## Cs2HgCd2Te4 (cesium mercury cadmium telluride) in Ibam
r2SCAN+rVV10 results
volume of the unit cell: 1366 Å³
number of formula units Z: 4

## Ti-Ni-Cd-Ga compound Ti2Ni4CdGa in P4/mmm
PET-OMat-S (machine-learned potential) results
unit cell volume: 108.9 Å³
number of atoms in the cell: 8
volume per atom: 13.62 Å³

## NbZrCu2 in P4mm
r2SCAN+SOC results
conventional cell volume: 64.60 Å³
number of formula units Z: 1

## SrPbCu4O4 (strontium lead copper oxide) in I-4m2
r²SCAN results
cell volume: 295.5 Å³
number of atoms in the cell: 20

## Ti6Y2N (titanium yttrium nitride) in P-3m1
PET-OMAD-S (machine-learned potential) results
unit cell volume: 163.8 Å³
number of atoms in the cell: 9

## Li3MnOF3 in P4/nmm
r²SCAN results
unit cell volume: 144.6 Å³
number of atoms in the cell: 16

## hexagonal NiSe in P63/mmc
r²SCAN results
conventional cell volume (4 atoms): 60.79 Å³

## Sb4O7 in P-1
LDA results
unit cell volume: 305.4 Å³
number of atoms in the cell: 22

## Ba2FeO2F2 in I4/mmm
GGA-PBEsol results
unit cell volume (14 atoms): 228.4 Å³

## Rb2TiClBr5 in I4mm
GGA-PBEsol results
unit cell volume (18 atoms): 551.2 Å³

## CeNi2P2 in I4/mmm
PET-OMat-S (machine-learned potential) results
unit cell volume (10 atoms): 146.2 Å³

## KMnInCl4 in P21/m
r2SCAN+U+rVV10 results
conventional cell volume: 402.8 Å³
number of formula units Z: 2

## Ni2AuAg3Pd6In3 in Cm
r²SCAN results
volume of the unit cell: 499.8 Å³
number of atoms in the cell: 30
volume per atom: 16.66 Å³

## Y2C (yttrium carbide) in Fd-3m
r²SCAN results
conventional cell volume: 1106 Å³
number of atoms in the cell: 48

## MnFeGe4 (manganese iron germanide) in I422
MACE-MPA-0 (machine-learned potential) results
cell volume V (12 atoms): 180.4 Å³

## Pr3Co9Pb3Si2 (praseodymium cobalt lead silicide) in P-62m
GGA-PBE results
volume of the unit cell (17 atoms): 282.7 Å³

## Ba-Zn-Al-Sn compound Ba3ZnAlSn2 in Imm2
PET-MAD-S 1.6 (machine-learned potential) results
unit cell volume (Z = 2): 495.6 Å³

## Ba-Mg compound Ba5Mg in Cmmm
r2SCAN+SOC results
conventional cell volume (Z = 2): 667.8 Å³
volume per atom: 55.65 Å³

## CsTlAg2Br4 in I222
HSE06 results
cell volume: 615.5 Å³
number of formula units Z: 2
volume per atom: 38.47 Å³

## cubic TaC
r2SCAN+rVV10 results
cell volume V: 88.40 Å³
number of formula units Z: 4

## KBrF4 in I4/mcm
r2SCAN+rVV10 results
cell volume V: 407.8 Å³
number of atoms in the cell: 24

## Co2C in Pnnm
HSE06 results
cell volume V (Z = 2): 51.88 Å³

## Y6As2Sb3Bi in C2/m
r²SCAN results
unit-cell volume: 681.5 Å³
number of atoms in the cell: 24

## Sn4TeS7 in P3m1
LDA results
remark: doubtful: it relaxed to a cell whose proportions differ from the given one's by over 8%
unit cell volume (12 atoms): 273.8 Å³
volume per atom: 22.82 Å³